First-principles data

r2SCAN+rVV10 gives Cs2RhSe2 (Immm) a theoretical band gap of the insulating spin channel of 1.60 eV.